DFT results

crystal & space group & functional & remark & result \\
\hline
Ba4Pd3Ge & Pmm2 & r2SCAN & - & absorption of a small sphere in water (400 to 700 nm) 18 μm²/μm³; absorption of a small sphere in water (700 to 1350 nm) 7.1 μm²/μm³ \\
HgCr2S4 & Fd-3m & r2SCAN with spin–orbit coupling & - & orbital moments (spins along a, Cr) -0.022 μB \\
Ta4AlB10 & P6/mmm & r2SCAN & - & states at the Fermi level per eV per atom of its element (Ta 5d) 0.56; states at the Fermi level per eV per atom of its element (Al 3p) 0.031; states at the Fermi level per eV per atom of its element (B 2p) 0.089 \\
Bi4V2O11 & P21/c & r2SCAN & - & energy above hull 6 meV/atom; cohesive energy 4.81 eV/atom; density 7.53 g/cm³; formation energy with spin-orbit coupling -1.766 eV/atom \\
CuGaSnTe4 & I-4 & HSE06 & - & formation energy -0.32 eV/atom \\
CaS2O6 & R3 & r2SCAN+rVV10 & - & energy above hull 121 meV/atom; cohesive energy 4.71 eV/atom; density 2.23 g/cm³ \\
ReB2-type RuB2 & - & r2SCAN & - & formation energy -0.30 eV/atom \\
HfPtS3Se & Cm & rVV10 & doubtful: it relaxed to a cell whose proportions differ from the given one's by over 8% & volume 22.0 Å³/atom \\